compound; symmetry; method; remark; magnetic moment per formula unit [μB]
hexagonal Sc2CI; P63/mmc; r2SCAN meta-GGA; -; 0.00
tetragonal Pb2TiMnO6; P4/mmm; DFT-LDA; another spin order may be lower; 2.98
rhombohedral K4HgCdTe2; R-3m; r²SCAN+rVV10; -; 0.00
orthorhombic MgMn3STe3; Amm2; DFT (PBEsol); not the ground state; 14.98
Zr3S4; Cmmm; r2SCAN meta-GGA; -; 0.00
SrPbTi2O6; R3; r2SCAN meta-GGA; -; 0.00
NaCaLaF6; P3; HSE06 hybrid DFT; -; 0.00
hexagonal Er2PdSi3; P6/mmm; r2SCAN meta-GGA; 4f moments left out; 0.00